Computed values

r²SCAN predicts that tetragonal HgLiFrSe2 (space group I-4m2, #119) has a volume per atom of 29.6 A^3/atom.
r²SCAN predicts that hexagonal trinickel carbide (space group P6322, #182) (ε_biax = +1.5% in the (10-10) plane) has a volume per atom of 9.7 A^3/atom.